Calculations on a random substitutional alloy of Sn0.896Ge0.104Se (Pnma) with HSE yield an E_g to the CB edge at Γ of 1.27 eV, a band gap from the valence band maximum to the conduction band edge near k = (0, 0.43, 0.1) of 1.33 eV, a band gap from the valence band maximum to the conduction band edge near k = (0, 0.31, 0.23) of 1.36 eV and a band gap from the valence band maximum to the conduction band edge near k = (0, 0, 0.16) of 1.39 eV.
Calculations on a random substitutional alloy of GaAs0.625P0.375 (P6_3mc) with HSE yield a band gap from the valence band maximum to the conduction band edge near k = (0.45, 0, 0.33) of 1.89 eV and an E_c(M) − E_VBM of 2.01 eV.
Calculations on a random substitutional alloy of RuGe0.109Si0.891 (P2_13) with HSE yield a band gap from the valence band maximum to the conduction band edge near k = (0.3, 0.22, 0) of 0.72 eV and a band gap from the valence band maximum to the conduction band edge near k = (0.33, 0.1, 0) of 0.73 eV.
Calculations on a random substitutional alloy of GaS0.104Se0.896 (P6_3/mmc) with HSE yield an E_c(M) − E_VBM of 1.99 eV and an energy gap E_g (VBM → CB at K) of 2.18 eV.
With HSE, we obtain for a random substitutional alloy of HfSSe (P-3m1) an E_c(M) − E_VBM of 1.62 eV and a band gap from the valence band maximum to the conduction band edge near k = (0, 0.29, 0.26) of 1.84 eV.
With HSE, we obtain for a random substitutional alloy of Pd0.25Pt0.75S (P4_2/m) a band gap from the valence band maximum to the conduction band edge near k = (0.29, 0.39, 0.5) of 1.39 eV.